{"compound": "NaIO₄", "space_group": "P3₁21, trigonal", "method": "DFT-PBE", "total spin moment [μB per formula unit]": 0.00}
{"compound": "HgBa₂CoO₄", "space_group": "P4/mmm, tetragonal", "method": "WC", "remark": "another spin order may be lower", "net magnetic moment [μB per formula unit]": 1.91}
{"compound": "Ti₂Au₂Zn", "space_group": "I4/mmm, tetragonal", "method": "DFT (r2SCAN)", "magnetic moment [μB/formula unit]": 0.00}
{"compound": "Rb₂CuCl₄", "space_group": "Cmce, orthorhombic", "method": "r2SCAN+D3", "total spin moment per formula unit [μB]": 1.00}
{"compound": "Fe₂₀TiO₃₂", "space_group": "R32, rhombohedral", "method": "r2SCAN+U", "magnetic moment [μB/formula unit]": 20.00}
{"compound": "CuNiMnO4", "space_group": "P4322", "method": "r2SCAN+U", "net moment per formula unit [μB]": 4.00}
{"compound": "NbTcB", "space_group": "P-62m, hexagonal", "method": "DFT (r2SCAN)", "net magnetic moment [μB per formula unit]": 0.00}
{"compound": "K2Ge3O7", "space_group": "P42/mnm", "method": "r2SCAN+rVV10", "total spin moment [μB/formula unit]": 0.00}
{"compound": "Zr₂Ta₂CoIrSi₄", "space_group": "C222, orthorhombic", "method": "DFT (r2SCAN)", "remark": "another spin order may be lower", "total spin moment [μB/formula unit]": 2.00}
{"compound": "BaSrLaFeO₆", "space_group": "F-43m, cubic", "method": "PBEsol+SOC", "remark": "not the ground state", "total spin moment [μB/formula unit]": 3.00}
{"compound": "enargite-type Cu₃PSe₄", "method": "DFT (r2SCAN)", "net magnetic moment [μB/formula unit]": 0.00}
{"compound": "MnFeO₃", "space_group": "R3c, rhombohedral", "method": "TPSS", "remark": "not the ground state", "total spin moment [μB per formula unit]": 7.64}